crystal	symmetry	method	result
Pd<sub>5</sub>Cu<sub>2</sub>Zn<sub>2</sub>	Cm, monoclinic	DFT-r2SCAN	imaginary dielectric function ε<sub>2</sub> (interband only) at 0.5 eV 69; imaginary dielectric function ε<sub>2</sub> (interband only) at 0.75 eV 54; imaginary dielectric function ε<sub>2</sub> (interband only) at 1 eV 45; imaginary dielectric function ε<sub>2</sub> (interband only) at 1.25 eV 32; imaginary dielectric function ε<sub>2</sub> (interband only) at 1.5 eV 24; imaginary dielectric function ε<sub>2</sub> (interband only) at 2 eV 17
BaZnGa<sub>2</sub>Si	Imm2, orthorhombic	DFT-r2SCAN	imaginary dielectric function ε<sub>2</sub> (interband only) at 3 eV 19; imaginary dielectric function ε<sub>2</sub> (interband only) at 5 eV 6.6